Computed values

Within a hydrogen-like model (on r²SCAN's band mass), Fᵢ in stannite Cu₂HgSnS₄ (remark: a hydrogen-like estimate) is found to have an EA − EV of 0.03 eV and a distance of the deepest charge transition level from the closer band edge of 0.03 eV.
Sb_Se in monoclinic HgZn₂Se₃ (space group Cc, no. 9) was studied in r²SCAN+rVV10, against HSE06's band edges, where its EA − EV equals 0.66 eV and its distance of the deepest charge transition level from the closer band edge equals 0.66 eV.